{"compound": "Nb₅VGe₅", "space_group": "I222, #23", "method": "r²SCAN", "unit cell volume [Å³]": 708.4, "number of formula units Z": 4}
{"compound": "SrZrO3", "space_group": "R-3c", "method": "PBEsol", "unit cell volume (hexagonal axes, 30 atoms) [Å³]": 411.9}
{"compound": "MnFe₂ZnN", "space_group": "P4/mmm, #123", "method": "N12", "unit cell volume (5 atoms) [Å³]": 51.06}
{"compound": "Li₄Zr₂Se₃S₃", "space_group": "Cm, #8", "method": "PBEsol", "unit cell volume (24 atoms) [Å³]": 493.0}
{"compound": "TiVAl₂", "space_group": "I4/mmm, #139", "method": "r2SCAN+D3(BJ)-ATM", "unit cell volume [Å³]": 118.7, "number of formula units Z": 2}
{"compound": "BiTa₃Nb₁₅Sb₁₀Te₃₁", "space_group": "P3m1, #156", "method": "r2SCAN+rVV10", "unit cell volume [Å³]": 1441, "number of formula units Z": 1}
{"compound": "Al₂Ga₂P₃As", "space_group": "Fmm2, #42", "method": "PBEsol", "unit cell volume (32 atoms) [Å³]": 668.2}
{"compound": "KHg2PdF8", "space_group": "P-1", "method": "r²SCAN", "unit cell volume (12 atoms) [Å³]": 185.9}